{"formula": "Co2RhNi3Sc6", "sg": "Immm, No. 71", "xc": "r2SCAN", "V/N [Å³/atom]": 15.5}
{"formula": "RbK3Mn2F12", "sg": "P-4m2, No. 115", "xc": "r²SCAN+U", "E(VB) − E(VB−1) in the spin channel of the valence-band maximum [eV]": 0.00}
{"formula": "MgRh2Se4", "sg": "Fd-3m", "xc": "HSE06", "calculated smallest direct gap [eV]": 1.77}
{"formula": "CaY5Sb6", "sg": "C2/m, No. 12", "xc": "r²SCAN+rVV10", "formation enthalpy [eV per atom]": -1.33}
{"formula": "Ti2FePd9", "sg": "P4/mmm, No. 123", "xc": "r2SCAN", "compression modulus [GPa]": 192}
{"formula": "Sc2Ni3CuSi4", "sg": "P-4m2", "xc": "r2SCAN", "450 nm reflectance [%]": 47, "550 nm reflectance [%]": 45, "633 nm reflectance [%]": 42, "650 nm reflectance [%]": 42}
{"formula": "YCuZn4", "sg": "Pmma, No. 51", "xc": "r2SCAN", "main component Vzz of the EFG tensor at Y [×10²¹ V/m²]": 3.70, "electric field gradient asymmetry η at the yttrium nucleus": 0.24, "main component Vzz of the EFG tensor at Cu [×10²¹ V/m²]": 1.70, "electric field gradient asymmetry η at the copper nucleus": 0.08, "modulus of the copper nuclear quadrupole coupling e²Qq/h [MHz]": 9.02, "highest nuclear quadrupole resonance frequency of copper [MHz]": 4.52}
{"formula": "Tl2AgCrI6", "sg": "R3", "xc": "r²SCAN+U+rVV10", "number of electrons in occupied 6s states per Tl atom": 2.0, "normalized first moment of the occupied Tl 6s projected density of states about the VBM [eV]": -4.24, "number of electrons in occupied 6p states per Tl atom": 1.0, "number of electrons in occupied 4d states per Ag atom": 9.9, "normalized first moment of the occupied Ag 4d projected density of states about the VBM [eV]": -3.40, "number of electrons in occupied 3d states per Cr atom": 4.7}